Calculated properties

Crystal; Space group; Method; Result
U₂KRb₃Se₆; C2/m; hybrid DFT (HSE06); calculated lowest direct bandgap 2.53 eV
Ba2Sc2(B2O5)(BO3)2; C2/c; DFT (r2SCAN); calculated lowest direct bandgap 3.95 eV
Sc₃CeS₆; P2₁/m; hybrid DFT (HSE06); calculated lowest direct bandgap 1.39 eV
Sr₄Te₃Se; P2/c; hybrid DFT (HSE06); "calculated lowest direct bandgap 2.50 eV; calculated E_gap with SO coupling 2.23 eV; calculated minimum direct band gap with spin-orbit coupling 2.23 eV"